HSE06+D3 gives LiOH in P4/nmm a unit-cell volume of 49.02 Å³ and a number of formula units Z of 2.

r2SCAN+rVV10 predicts that CsAgF₃ in Pm-3m has a volume of the unit cell of 84.65 Å³ and a number of atoms in the cell of 5.

MACE-MPA-0 (machine-learned potential) gives Zr4RhIn in P4/mmm a volume of the conventional unit cell of 126.1 Å³ and a number of formula units Z of 1.

MACE-MPA-0+D3(BJ) (machine-learned potential) predicts that zinc-blende InSb in F-43m has a unit cell volume (8 atoms) of 278.0 Å³.

DFT-PBEsol gives Ti₂VGeSi₅ in C2 a volume of the conventional unit cell of 245.0 Å³ and a number of formula units Z of 2.

DFT-PBE predicts that hcp Ir in P63/mmc has a cell volume V of 29.07 Å³ and a number of atoms in the cell of 2.

DFT (r2SCAN) predicts that ScSI in Pmmn has a conventional cell volume of 186.8 Å³, a number of formula units Z of 2 and a volume per atom of 31.14 Å³.

DFT-PBEsol predicts that Zn₃PdAg in C2/c has a unit cell volume of 288.2 Å³ and a number of formula units Z of 4.

DFT (r2SCAN) predicts that BaGaH5 in Pmn21 has a unit-cell volume (Z = 2) of 196.4 Å³.

N12 predicts that PdPtAgZn in I4/mmm has a cell volume of 239.6 Å³ and a number of atoms in the cell of 16.

r2SCAN+rVV10 gives BaRu2Sb2 in I4/mmm a cell volume V (Z = 2) of 240.7 Å³.

SevenNet-0 (machine-learned potential) predicts that HfTaN₂ in P-6m2 has a unit-cell volume (4 atoms) of 44.58 Å³.

DFT (r2SCAN) gives Fe₄Ge₃As in Pm a volume of the unit cell (Z = 1) of 110.2 Å³.

DFT (r2SCAN) predicts that O3-NaScO₂ has a unit-cell volume (hexagonal axes) of 140.1 Å³, a number of formula units Z of 3 and a volume per atom of 11.67 Å³.

BEEF-vdW predicts that InAlTe₃ in C2/m has a unit cell volume of 731.2 Å³, a number of atoms in the cell of 20 and a volume per atom of 36.56 Å³.

PET-OMat-S (machine-learned potential) predicts that WGeSi in P4/mmm has a volume of the unit cell (Z = 2) of 87.14 Å³.

DFT (LDA) predicts that cubic YOH in F-43m has a volume of the conventional unit cell (Z = 4) of 140.2 Å³.

DFT (r2SCAN) gives HfSn(BO₃)₂ in R-3 a volume of the conventional unit cell (hexagonal axes) of 361.2 Å³ and a number of formula units Z of 3.

PET-MAD-S 1.6 (machine-learned potential) gives BiTaO₄ in Cmmm a volume of the unit cell (Z = 2) of 169.3 Å³ and a volume per atom of 14.11 Å³.

SCAN predicts that BaSrBiVO6 in R3 has a volume of the conventional unit cell (hexagonal axes, Z = 3) of 441.7 Å³.

DFT-PBEsol predicts that BaSrRu₂O₆ in Fm-3m has a unit cell volume (40 atoms) of 491.1 Å³.

DFT (r2SCAN) gives Sr₁₅HgW₈O₄₀ in P1 a unit cell volume (64 atoms) of 887.7 Å³.

hybrid DFT (HSE06) predicts that Li₃Sb in Fm-3m has a cell volume of 276.8 Å³ and a number of atoms in the cell of 16.

r2SCAN+rVV10 gives Si₂O₃(OH)₂ in Cmc2₁ a cell volume (36 atoms) of 441.0 Å³.

r2SCAN+D3(BJ)+SOC predicts that Au₃Ge in Pm-3m has a unit cell volume (4 atoms) of 69.39 Å³.

SevenNet-0+D3(BJ) (machine-learned potential) predicts that BiSbSeTe2 in P21/m has a cell volume V (10 atoms) of 308.7 Å³ and a volume per atom of 30.87 Å³.

r2SCAN+rVV10 predicts that Cs₂PbICl₃ in I4mm has a cell volume of 573.3 Å³, a number of formula units Z of 2 and a volume per atom of 40.95 Å³.

DFT-PBEsol gives Pb₄P₂IBr in P2/m a conventional cell volume of 235.2 Å³, a number of formula units Z of 1 and a volume per atom of 29.40 Å³.

DFT (r2SCAN) predicts that Ta₂VFe in P4/mmm has a volume of the unit cell (4 atoms) of 59.92 Å³.

DFT (r2SCAN) predicts that Pt₂CuGe in I4/mmm has a conventional cell volume of 113.5 Å³ and a number of atoms in the cell of 8.

DFT (r2SCAN) predicts that AlGaSSe2 in P1 has a unit cell volume of 549.0 Å³ and a number of atoms in the cell of 20.

hybrid DFT (HSE06) gives Cd5Hg2S7 in R3m a cell volume (hexagonal axes) of 1079 Å³ and a number of atoms in the cell of 42.